Calculated properties

| compound | space group | case | theory | remark | result |
|---|---|---|---|---|---|
| CsLaZnTe3 | Cmcm, no. 63 | CB electrons | r2SCAN+SOC | - | Seebeck coefficient S at T = 600 K and doping concentration 1e+18 cm⁻³ -586 μV/K; Seebeck coefficient S at T = 600 K and doping concentration 1e+19 cm⁻³ -388 μV/K; Seebeck coefficient S at T = 600 K and doping concentration 1e+20 cm⁻³ -196 μV/K; Seebeck coefficient S at T = 600 K and doping concentration 1e+21 cm⁻³ -59 μV/K |
| ScZr2N3 | P-3m1, no. 164 | - | HSE06 | - | heat of formation -1.95 eV atom⁻¹ |
| SrNbIr | P4/nmm, no. 129 | - | r2SCAN | - | ρλ product along the least favorable axis 116 ×10⁻¹⁶ Ω m² |
| K2NaRhH6 | P-3m1, no. 164 | - | r2SCAN | - | magnitude of C_Q(Na) 8.70 MHz; max. NQR freq. (Na) 4.35 MHz; Rh-site V_zz 2.84 ×10²¹ V/m²; (V_xx − V_yy)/V_zz at the Rh site 0.00; H-site V_zz 0.97 ×10²¹ V/m²; (V_xx − V_yy)/V_zz at the H site 0.14 |
| LuAl | Pm-3m, no. 221 | - | PET-OMAD-S (machine-learned potential) | without LO-TO splitting | highest phonon wavenumber at q = 0 (without LO–TO splitting) 237 1/cm |
| Nb2RhPt6 | C2/m, no. 12 | - | r2SCAN | - | real dielectric function ε_1(633 nm) 2.2; imaginary part of the relative permittivity at 633 nm 32 |
| Cs2Bi2MnS5 | Pnma | - | r2SCAN+rVV10 | - | heat of formation -0.99 eV atom⁻¹ |
| CeMn2Al10 | Cmcm, no. 63 | - | r2SCAN | - | 3p orbital population per Al atom (occupied states) 2.1; occupied Al 3p band centre relative to E_F -3.89 eV |
| CsSeCN | Pnma, no. 62 | - | r2SCAN+rVV10 and r2SCAN | - | Fröhlich α (electrons) 4.21; polaronic binding energy of a conduction electron 72 meV; effective mass of the electron polaron 2.9 m_e; mean longitudinal optical phonon energy 16 meV |
| SrFe2C2 | I4/mmm, no. 139 | - | r2SCAN | - | real dielectric function ε_1(633 nm) 0.47; imaginary part of the relative permittivity at 633 nm 14 |
| Ca3Mg2In | Cmmm | - | r2SCAN | - | single-crystal elastic constant C44 34.7 GPa; single-crystal elastic constant C55 34.0 GPa; single-crystal elastic constant C66 8.2 GPa |
| ScSbNi2O6 | R3, no. 146 | - | PBEsol | not the ground state | computed bandgap energy 0.66 eV |
| a-ZrO2 with a Tc3Ti overlayer | - | - | r2SCAN | a learned potential made the glass | electrode work function (WF) after interface cleavage 3.941 eV; unrelaxed interfacial separation energy per unit area 3.355 J m⁻² |
| TaVPd10 | C2/m, no. 12 | - | LDA | - | near-Fermi-level density of states (DOS, window half-width ≈ 0.4 eV) 0.790 states/eV per atom; spin polarization near the Fermi level 21.33 %; maximum local spin moment 1.116 μB |
| (11-20)-oriented Ba4SiGe surface | R-3m, no. 166 | 11.1-Å-thick slab | r2SCAN+D3(BJ)-ATM | - | surface electron affinity 2.20 eV |
| SrAg2P4O12 | P4/nbm, no. 125 | - | r2SCAN | - | average self-force constant of Ag 54 N/m; average self-force constant of Sr 108 N/m; average self-force constant of P 1002 N/m; average self-force constant of O 372 N/m |
| MgAg2Zn6 | Immm, no. 71 | - | r2SCAN | - | color coordinate L* 87; CIE a* -1; b* (CIELAB color) -3; CIE 1976 a,b chroma 3 |
| C4H5BrN2O | P-1, no. 2 | 2 GPa | optB88-vdW | - | computed bandgap energy 3.54 eV |
| C6I6 | P21/c | -1.5% biaxial strain in the (001) plane | rVV10 | - | m_e* 0.57 m_e |
| wolframite-type MgMoO4 | - | Mo interstitial | r2SCAN with HSE06 band edges | further charges may be stable | unpaired-spin count for q = +6 0.00; unpaired-spin count for q = +5 1; unpaired-spin count for q = +4 0.00; unpaired-spin count for q = +2 0.00; unpaired-spin count for q = +1 1; unpaired-spin count for q = 0 0.00 |
| Nb2MoS4Se2 | P-6m2, no. 187 | - | rev-vdW-DF2 | - | heat of formation -1.03 eV atom⁻¹ |
| TiPd5Pt6 | Immm, no. 71 | - | r2SCAN | - | unscreened plasma energy of the conduction electrons 4.15 eV; minimum principal-axis bare plasma energy ħω_p,min 3.98 eV; plasmonic FOM (−Re ε/Im ε) at 633 nm 0.61; solar absorptivity of the opaque material 26 %; light transmittance τ_v of a 10 nm layer 15 %; energy width ΔE of the hyperbolic window 0.00 eV |
| Fe2AsI8 | Cm | - | r2SCAN+U+rVV10 | - | As-site V_zz -2.12 ×10²¹ V/m²; (V_xx − V_yy)/V_zz at the As site 0.88; magnitude of C_Q(As) 16.0 MHz; max. NQR freq. (As) 8.94 MHz |
| CsLiCN2 | P2/c, no. 13 | Si dopant on a N site, at the chemical potential limit most favorable to the defect | r2SCAN with HSE06 band edges | further charges may be stable | defect formation energy at the valence band maximum (q = +2) 1.34 eV; defect formation energy at the valence band maximum (q = +1) 2.56 eV; defect formation energy at the valence band maximum (q = 0) 4.28 eV; defect formation energy at the valence band maximum (q = -1) 6.85 eV |
| RbMnF4·H2O | C2/c, no. 15 | - | r2SCAN+U | - | b-axis electron effective mass 8.8 m_e; effective mass of electrons at an angle of 15° to [101] 15 m_e; [10−1]-direction electron mass 36 m_e |
| CsMgH3 | R-3m | Cs vacancy, site 3a at 0 0 0, in equilibrium with the phases into which the crystal would decompose | r2SCAN with HSE06 band edges | further charges may be stable | defect formation energy at the valence band maximum (q = 0) 2.93 eV; defect formation energy at the valence band maximum (q = -1) 4.03 eV |
| HfIrGe | P-62m, no. 189 | Ir-193 Mossbauer data | r2SCAN | - | mean IS (vs. metallic Ir) 0.93 mm/s |
| W3Se5S5 | P1, no. 1 | - | r2SCAN+rVV10 | - | crystal density 6.45 g/cm^3; decomposition energy (negative if stable) 16 meV atom⁻¹; energy of cohesion 4.74 eV atom⁻¹ |
| Ba2CmF8 | C2/m, no. 12 | - | r2SCAN | - | m_e* 7.30 m_e |
| TiPt2Au | Pmmn | - | r2SCAN | - | 3d orbital population per Ti atom (occupied states) 2.8; occupied Ti 3d band centre relative to E_F -2.54 eV; 5d orbital population per Pt atom (occupied states) 9.0; occupied Pt 5d band centre relative to E_F -3.46 eV; 5d orbital population per Au atom (occupied states) 9.6; occupied Au 5d band centre relative to E_F -5.10 eV |
| CaSr3S4 | Cmmm | - | r2SCAN | - | lowest zone-center optical phonon frequency (negative if imaginary) 91.40 1/cm; isotropic average of the lattice thermal conductivity tensor at 300 K 8.010 W/(m·K); mean phonon thermal conductivity κ_ph at 300 K, excluding phonon-isotope scattering 8.090 W/(m·K) |
| YTiSbO6 | Pna21 | - | HSE06 | - | computed smallest valence-to-conduction band separation at the same k-point 4.51 eV; computed band gap with SOC 4.42 eV |